Calculated properties

According to PBE, LiNbO3-type MgTiO<sub>3</sub> (space group R3c) has a unit cell volume (hexagonal axes) of 314.6 Å³ and a number of atoms in the cell of 30.